Calculated properties

Na3InI3Cl3 (space group P1) by r2SCAN+D3(BJ)-ATM -> electron band mass 0.75 mₑ
Li2AlInSeS3 (space group P1) by PBEsol -> electron band mass 0.32 mₑ
PtS2Cl2 (space group C2/m) by r2SCAN+rVV10 -> electron band mass 0.99 mₑ
LiSrSeI (space group R-3m) by r2SCAN+rVV10 -> electron band mass 0.60 mₑ
zirconium germanate (ZrGeO4) (space group Cmmm) by SG4 -> electron band mass 0.37 mₑ
CaPbCu2F8 (space group I-4) by r2SCAN -> electron band mass 23.00 mₑ
ordered Sr0.75Ca0.25Se (space group Cmmm) by SCAN+rVV10 (remark: doubtful) -> electron band mass 0.39 mₑ
zinc telluride (ZnTe) (space group P-3m1) by LDA -> electron band mass 0.12 mₑ [experiment: ZnTe (F-43m): electron mass = 0.12 m_e (average weighted mass)]
RbPbCoCl5 (space group C2/c) by r2SCAN+U+rVV10 -> electron band mass 15.00 mₑ
BiScBr6 (space group C2) by r2SCAN+rVV10 -> electron band mass 13.00 mₑ
FrGaS2 (space group C2/c) by HSE06 -> electron band mass 0.28 mₑ
C22H10Cl4N2 (space group P-1), at 6 GPa by LDA -> electron band mass 1.06 mₑ
Bi4TeSO12 (space group C222) by r2SCAN -> electron band mass 0.64 mₑ
perovskite samarium manganite by r2SCAN+U -> electron band mass 1.30 mₑ
BaSrScBiO6 (space group R3) by AK13 -> electron band mass 0.58 mₑ
Ba2AgAs (space group Fm-3m) by r2SCAN+rVV10 -> electron band mass 0.16 mₑ
CdZn6Te7 (space group R3m) by r2SCAN -> electron band mass 0.11 mₑ
CdHe2SnF6 (space group Fm-3m) by r2SCAN -> electron band mass 0.49 mₑ
Sc2OSe2 (space group Ibam) by r2SCAN -> electron band mass 0.53 mₑ
C19H14FNO2 (space group P-1) by r2SCAN+rVV10 -> electron band mass 9.80 mₑ
Rb2TeSeS4 (space group P1) by HSE06 -> electron band mass 0.90 mₑ
Ta2Se5 (space group Pmmn), -1% (001) biaxial strain by GLLB-SC -> electron band mass 0.59 mₑ
CaGa2Br4 (space group C2/m) by r2SCAN+rVV10 -> electron band mass 0.62 mₑ
CaY2O4 (space group Cmcm) by r2SCAN -> electron band mass 0.81 mₑ